HfSSe (Cm), 2D form, 2 layers; HSE06+D3 (remark: doubtful); surface ionization energy 6.4 eV
Ga3N2P(100) surface (Imm2), 5.1 Å film; r2SCAN; surface ionization energy 5.5 eV
CoAuS2(01-12) surface (R-3m), top layer S, then CoAu, from the bulk band edges; HSE06; surface ionization energy 5.9 eV
TlEuMo2O8 (P4/nnc), (101) surface, ending in half a plane of Tl over O, from the bulk band edges; r2SCAN; surface ionization energy 7.6 eV
As2S3O12 (P21/c), (10-2) surface, ending in O over half a plane of O and O, from the bulk band edges; r²SCAN+rVV10; surface ionization energy 8.8 eV
BaMnB2O5(100) surface (P21/c), top layer O, then Ba, from the bulk band edges; HSE06; surface ionization energy 4.0 eV
MgCdZnTe3(010) surface (Imm2), 6.7 Å film; r2SCAN; surface ionization energy 5.6 eV
Ba2(NO3)(OH)3(10-11) surface (P-62m), top layer half a layer of OH, then Ba, from the bulk band edges; HSE06; surface ionization energy 6.0 eV
K2CuNbS4(001) surface (Fddd), top layer K, then 2 S, from the bulk band edges; HSE06; surface ionization energy 5.3 eV
LaNiBi(111) surface (F-43m), top layer La, then Ni, from the bulk band edges; HSE06; surface ionization energy 2.7 eV
KPrSiS4 (P21), (10-1) surface, ending in Pr over S, from the bulk band edges; HSE06 (remark: 4f levels left out); surface ionization energy 5.7 eV
AcBr2I(010) surface (Cmcm), 12.2 Å film; HISS; surface ionization energy 7.6 eV
Ba2LaFe3O9 (P-3m1), (10-11) surface, ending in half a plane of FeO2 over LaO, FeO2 and BaO, from the bulk band edges; r2SCAN; surface ionization energy 4.7 eV
alpha-ZnP2O6 (C2/c), (100) surface, ending in half a plane of Zn over O, from the bulk band edges; HSE06; surface ionization energy 8.1 eV
cubic zinc peroxide(110) surface, 8.6 Å film; PBEsol+U; surface ionization energy 5.4 eV
K3InBr4(100) surface (I4/mmm), 13.1 Å film; PBEsol; surface ionization energy 4.5 eV
MgCd4O5, (001) thin film, about 9 Å thick; PBEsol; ionization energy 4.9 eV
RuSbAs (Pmn21), (100) surface, ending in half a plane of RuSbAs over RuSbAs, from the bulk band edges; r2SCAN; surface ionization energy 4.5 eV
C7H7LaN2O8 (P-1), (01-1) surface, ending in O over H (out of HN), CH, O (out of HO), half a plane of C, CO, H (out of HO), N (out of HN), N and C, from the bulk band edges; r²SCAN+rVV10; surface ionization energy 7.7 eV
calcite calcium carbonate(10-14) surface, top layer O, then CaCO, from the bulk band edges; r2SCAN; surface ionization energy 6.5 eV
Sr2BiInSe5(100) surface (Cmc21), top layer Sr2BiInSe5, then Sr2BiInSe5, from the bulk band edges; r²SCAN+rVV10; surface ionization energy 5.1 eV
MgZn3S4(102) surface (I-42m), top layer MgZn3S4, then MgZn3S4, from the bulk band edges; r2SCAN; surface ionization energy 6.5 eV
t-sodium thiophosphate(100) surface, top layer S, then S and Na3P, from the bulk band edges; HSE06; surface ionization energy 6.4 eV
aluminum monotelluride (C2/m), 2D form, 2 layers; rev-vdW-DF2; surface ionization energy 5.2 eV